{"compound": "BiVCl6", "space_group": "R-3", "system": "-2% uniaxial strain along [0001]", "method": "r2SCAN", "total magnetic moment per atom [μ_B/atom]": 0.25}
{"compound": "IrRhW₂", "space_group": "P4/mmm", "method": "HSE06", "θD from elastic constants [K]": 443.7}
{"compound": "(112)-oriented CuIn₂Sc surface", "space_group": "Cmcm", "method": "r2SCAN+rVV10", "surface energy σ [J m⁻²]": 1.16}
{"compound": "SrCuF6", "space_group": "P-1", "method": "r2SCAN shifted to the HSE06 gap", "calculated blueshift of the absorption onset from the bandgap [eV]": 0.10, "threshold energy for direct absorption of 10 per micrometer [eV]": 2.02, "α at 589 nm (direct transitions only) [per μm]": 12, "photovoltaic efficiency limit of a 0.5 μm film from direct optical transitions [%]": 19.7}
{"compound": "Hg₂MgS₃", "space_group": "Cmc2₁", "method": "r2SCAN", "calculated direct gap Eg,dir [eV]": 1.148}
{"compound": "(100)-oriented BaCs₂O₈Rb₂SrTh₂ surface", "space_group": "Pma2", "method": "r2SCAN", "surface electron affinity at the semilocal level [eV]": -2.10, "surface ionisation energy I at the semilocal level [eV]": 1.70}
{"compound": "C₃Nb₃TaTi₂", "space_group": "P3m1", "method": "PET-MAD-S 1.6 (machine-learned potential)", "frequency of the lowest Γ-point optical mode (negative values denote imaginary frequencies) [cm⁻¹]": 28.17}
{"compound": "Ba2Pt2In", "space_group": "Immm", "method": "r2SCAN", "zz component of the Ba electric-field-gradient tensor in its principal axis system [×10²¹ V/m²]": -12.6, "ηQ(Ba)": 0.57, "magnitude of the Ba quadrupole coupling constant [MHz]": 71.8, "highest nuclear quadrupole resonance frequency of barium [MHz]": 37.8, "zz component of the In electric-field-gradient tensor in its principal axis system [×10²¹ V/m²]": 10.2, "ηQ(In)": 0.47}